Calculations on AuSn$_{3}$ (I4/mmm) with r2SCAN yield a Fermi-level DOS projected onto Au 5d orbitals (per eV per Au atom) of 0.066, a Fermi-level DOS projected onto Sn 5s orbitals (per eV per Sn atom) of 0.041 and a Fermi-level DOS projected onto Sn 5p orbitals (per eV per Sn atom) of 0.36. Calculations on AgMg$_{6}$Sc (P4/mmm) with r2SCAN yield an optical absorption per unit volume of a small spherical particle in water between 400 and 700 nm of 14 μm²/μm³ and an optical absorption per unit volume of a small spherical particle in water between 700 and 1350 nm of 3.4 μm²/μm³.